LDA+U predicts that Sr2Mn2OTe2F2 (#139) (-0.5% [110] uniaxial strain) has a highest spin magnetic moment among all atomic sites of 4.477 Bohr magnetons.